Formula  Space group  Case  Method  Remark  Result  expt.
MoSi$_{2}$ (molybdenum disilicide)  -  slab model of the (101) surface, roughly 12 angstroms thick  PBEsol+SOC  -  density of states within about 0.2 eV of the Fermi level 0.441 states/eV per atom  -
I4/mcm dicobalt boride (101) grown on Fd-3m silicon(110)  -  -  r2SCAN+rVV10  this method failed a lab check: work of separation  work of separation 3.76 J/m²  -
Cd(O$_{2}$)Cl$_{2}$  C2/m  -  r2SCAN+rVV10  -  energy above hull 6 meV/atom; cohesive energy 2.81 eV/atom; density 3.34 g/cm³  -
SrMoO$_{4}$ (strontium molybdate)  P2$_{1}$/c  (001) surface, thickness t = 7.0 Å  HSE06  -  surface electron affinity 2.66 eV  -
Zr$_{2}$AlN MAX phase  -  -  r²SCAN  -  unscreened plasma energy of free electrons 4.08 eV; least unscreened plasma energy over polarisations 3.68 eV; lowest plasmon 15.02 eV; sunlight absorbed by an opaque piece 46 %; daylight through a 10 nm film 21 %; width of hyperbolic range 0.00 eV  -
Bi2Te3-type In2Te3  R-3m  +2.25% uniaxial strain along [11-20]  r2SCAN+D3(BJ)  -  lattice constant c 29.08 Å; density 6.549 g/cm³; mean distance to the nearest neighbour 2.922 Å; shortest distance from In to its first shell of neighbours 2.873 Å; longest distance from In to its first shell of neighbours 3.174 Å; mean transverse strain -0.771 %  In2Te3 (tetradymite type, R-3m): a = 4.27, c = 29.65 Å (high-pressure phase); unstrained In2Te3 (sphalerite, F-43m): density 5.8 g/cm³ (high-temperature form)
magnesium mercury tin arsenide (MgHgSn$_{2}$As$_{4}$)  I-4  C$_\text{As}$ defect  r2SCAN+rVV10 with HSE06 band edges  -  transition level above valence band (0/-1) 0.01 eV; transition level below conduction band (0/-1) 0.44 eV  -
Im-3m lithium(100) grown on Fm-3m rhodium(100)  -  -  r2SCAN+rVV10  -  work of separation 3.29 J/m²; shortest distance across 2.56 Å; contact potential -2.10 eV  -
calcium telluride (Ca$_{6}$Te$_{5}$)  C2/m  600 K  r2SCAN+rVV10  -  cubic forces at classical thermal displacements percent of harmonic 30; four phonon percent of heat carrying phonons scattering 15  -
Ho$_{4}$Si$_{2}$O$_{7}$S$_{3}$  I4$_{1}$/amd  -  r²SCAN  -  electron mass (in the ab plane) 1.9 m_e; electron mass (along c) 0.97 m_e  -
Pm-3m LaPd$_{3}$(110) grown on Pm-3m VTc(110)  -  -  r2SCAN+rVV10  -  work of separation 4.19 J/m²; shortest distance across 2.50 Å; contact potential -0.65 eV  -
MoTeSe  R3m  -  r2SCAN+rVV10 and r2SCAN  -  strongest infrared line 262 cm-1; strongest infrared line's intensity 154 km/mol; total infrared intensity 190 km/mol; highest polar longitudinal frequency 325 cm-1  -
quaternary Heusler MnFeCoSi  -  -  r²SCAN  -  interband ε2 (3 eV) 13; interband ε2 (5 eV) 7.1  -
4H-silicon carbide  -  N$_\text{Si}$ defect  the study of a defect in HSE06 (with r2SCAN's lattice and size correction)  -  defect's donor level by HSE06, below the conduction-band bottom 1.26 eV; defect's acceptor level by HSE06, above the valence-band top 2.17 eV; defect's deepest level by HSE06, from the nearer band edge 1.26 eV  -
Mn-Fe compound MnFe$_{2}$  I4/mmm  -  r²SCAN  -  volume 12.2 Å³ per atom  -
alpha-V2O5  Pmmn  -  HSE06  -  theoretical band gap 3.42 eV  band gap 2.2 eV
C$_{6}$H$_{14}$O$_{9}$  C2/c  -  r2SCAN+rVV10  -  elastic constant (C44) 10.4 GPa; elastic constant (C55) 12.4 GPa; elastic constant (C66) 15.9 GPa; elastic constant (C15) 11.5 GPa; elastic constant (C25) 1.8 GPa; elastic constant (C35) 8.7 GPa  -
Ce$_{2}$NiF$_{10}$·8H$_{2}$O  P2$_{1}$/c  -  r2SCAN+U+rVV10  -  mean spins with what they induce (Ni) 2 μB  -
sodium manganese chromium telluride (Na$_{3}$Mn$_{2}$CrTe$_{6}$)  C2/m  -  r2SCAN+rVV10  -  electrons per atom (filled shells, Te 5p) 4.8; band centre from the Fermi level (filled shells, Te 5p) -2.61 eV  -
Sc3ZnAl3Ge2  P-62m  -  r²SCAN  -  unscreened plasma energy of free electrons 3.18 eV; least unscreened plasma energy over polarisations 2.90 eV; lowest plasmon 15.59 eV; sunlight absorbed by an opaque piece 44 %; daylight through a 10 nm film 15 %; width of hyperbolic range 0.00 eV  -
lithium chromium protactinium oxide (Li$_{4}$CrPaO$_{6}$)  C2  -  r2SCAN+U  -  bulk over shear modulus 2.11; longitudinal sound speed 5.31 km/s; transverse sound speed 2.86 km/s; mean sound speed 3.19 km/s; Debye temperature 438 K; minimum lattice thermal conductivity 1.3 W/(m K)  -
PN2Cl5  P1  -  PET-MAD-S 1.6+D3(BJ) (machine-learned potential)  -  volume 26.3 Å³ per atom  -
Na2YAcS4  P2/m  -  r2SCAN+rVV10  -  volume 24.7 Å³ per atom  -
NpH$_{3}$ (neptunium trihydride)  P-3m1  -  HSE06  -  net magnetic moment 0.00 μB per atom  -
sodium copper titanium sulfide (NaCuTiS$_{3}$)  Pnma  mobile holes (h⁺)  r2SCAN + SOC  The undoped crystal's own electrons and holes change the coefficient by 10 μV/K or more up to 10¹⁸ per cm³ at 300 K, up to 10²⁰ at 600 K and up to 10²⁰ at 900 K, and the second set's often at heavier doping and lower temperature too. Those values hang on the gap, and on giving electrons and holes the same relaxation time. r2SCAN usually makes a gap too narrow. HSE06 gives these bands a gap of 0.96 eV  Seebeck coefficient at 900 K (doping 1e+18 per cm³) 34 μV/K; Seebeck coefficient at 900 K (doping 1e+19 per cm³) 48 μV/K; Seebeck coefficient at 900 K (doping 1e+20 per cm³) 145 μV/K; Seebeck coefficient at 900 K (doping 1e+21 per cm³) 98 μV/K  -
P6$_{3}$/mmc cobalt(0001)/Fm-3m strontium chloride (111)  -  -  r2SCAN+rVV10 with HSE06 band edges  this method failed a lab check: a barrier's change between two metals on one substrate  electron barrier 2.54 eV; hole barrier 4.11 eV  -
sodium lead manganese chloride (NaPbMnCl$_{6}$)  C2  -  r2SCAN+U+rVV10  -  net magnetic moment 0.44 μB per atom  -
titanium vanadium antimonide (TiV$_{2}$Sb)  Ama2  -  r²SCAN  -  mean Bader basin volume (Ti) 11.4 Å³; mean Bader basin volume (V) 13.6 Å³; mean Bader basin volume (Sb) 24.7 Å³  -
lanthanum yttrium oxide (LaY$_{3}$O$_{6}$)  C2  N$_\text{O}$ defect, 4c position, (x, y, z) = (0.16, 0.41, 0.02)  HSE06  further charges may be stable  transition level above valence band (+2/0) 1.80 eV; transition level below conduction band (+2/0) 3.39 eV; transition level above valence band (0/-1) 2.28 eV; transition level below conduction band (0/-1) 2.91 eV  -
Ce$_{2}$SeS$_{2}$  Immm  -  r2SCAN+rVV10  -  net magnetic moment 0.00 μB per atom  -
Ti$_{3}$CN$_{2}$  P-3m1  double counting: following, bands: r2scan, kelvin: 600, wavelength: 5000  r2SCAN+DMFT at 600 K with no U on the anions  -  paramagnet's gap in DMFT's optics 0.0 eV; reflectance at 5000 nm by DMFT 97 %; absorption coefficient at 5000 nm by DMFT 62.3 per μm; weight of the conductivity under 0.5 eV by DMFT, as a share of the bands' 92 %; solar absorptance of a flat surface by DMFT 41.9 %; daylight transmittance of a metal's 10 nm film by DMFT 59 %  -
Ag-In-Ga compound Ag$_{2}$InGa$_{2}$  C2/m  -  r²SCAN  -  wavelength (dip in reflectance) 740 nm; reflectance (dip in reflectance) 71 %  -